Calculated properties

Formula & Functional & Lowest optical phonon at Γ (negative if imaginary) by PBEsol [cm⁻¹] & Highest phonon at Γ without the LO shift by PBEsol [cm⁻¹] & Lowest phonon among the waves that double the cell (negative if imaginary) by PBEsol [cm⁻¹] & Most imaginary phonon (negative, or 0 if there is none) by PBEsol [cm⁻¹] & Top of the phonon spectrum by PBEsol [cm⁻¹] & Mean phonon frequency by PBEsol [cm⁻¹] \\
\hline
CaFe$_4$As$_{12}$ skutterudite & PBEsol, harmonic & 97 & 310 & 76 & 0 & 310 & 191 \\